Calculated properties

Formula & Symmetry & measured & Functional & Calculated energy gap [eV] \\
\hline
Sr$_3$CrNb$_2$O$_9$ & P$\bar{3}$m1, no. 164 & - & HSE06 & 0.00 \\
Ba$_2$LaBiO$_6$ & Fm$\bar{3}$m, no. 225 & Ba2LaBiO6 (phase not stated): optical gap = 1.77 eV (powder, square-root (indirect-type) extrapolation, diffuse reflectance) & HSE06 & 3.81 \\